{"formula": "HfRh6Ge3P", "sg": "P-6m2", "xc": "the RPA on formation and cohesion (on r²SCAN's orbitals)", "cohesive energy E_coh from ACFDT-RPA [eV per atom]": 5.67, "formation energy in the random phase approximation [eV per atom]": -0.66}
{"formula": "tetragonal LiBO2", "observed": "LiBO2 (P21/c): formation enthalpy = -243.4 kcal/mol, or -2.639 eV/atom (298 K, solution calorimetry)", "xc": "the RPA on formation and cohesion (on r²SCAN's orbitals)", "cohesive energy E_coh from ACFDT-RPA [eV per atom]": 5.59, "formation energy in the random phase approximation [eV per atom]": -2.61}
{"formula": "InPt8", "sg": "I4/mmm, tetragonal", "xc": "the RPA on formation and cohesion (on r²SCAN's orbitals)", "cohesive energy E_coh from ACFDT-RPA [eV per atom]": 5.45}
{"formula": "Co3Mn2Si", "sg": "Cmmm, orthorhombic", "xc": "the RPA on formation and cohesion (on r²SCAN's orbitals)", "cohesive energy E_coh from ACFDT-RPA [eV per atom]": 3.90}
{"formula": "Ta2ZrN4", "sg": "Cmcm, orthorhombic", "xc": "the RPA on formation and cohesion (on r²SCAN's orbitals)", "cohesive energy E_coh from ACFDT-RPA [eV per atom]": 7.18}
{"formula": "α-Al2S3", "sg": "P61", "observed": "cohesive energy = 4.59 eV per atom (heats of formation), formation enthalpy = -172.9 kcal/mol (298 K, combustion microbomb calorimetry)", "xc": "the RPA on formation and cohesion (on r²SCAN's orbitals)", "cohesive energy E_coh from ACFDT-RPA [eV per atom]": 4.27, "formation energy in the random phase approximation [eV per atom]": -1.34}
{"formula": "orthorhombic NiGe", "xc": "the RPA on formation and cohesion (on r²SCAN's orbitals)", "cohesive energy E_coh from ACFDT-RPA [eV per atom]": 4.30, "formation energy in the random phase approximation [eV per atom]": -0.243}
{"formula": "Ca8As5Br", "sg": "I-4, tetragonal", "xc": "the RPA on formation and cohesion (on r²SCAN's orbitals)", "cohesive energy E_coh from ACFDT-RPA [eV per atom]": 3.39}
{"formula": "AlAsO4", "sg": "I-4, tetragonal", "xc": "the RPA on formation and cohesion (on r²SCAN's orbitals)", "cohesive energy E_coh from ACFDT-RPA [eV per atom]": 4.92}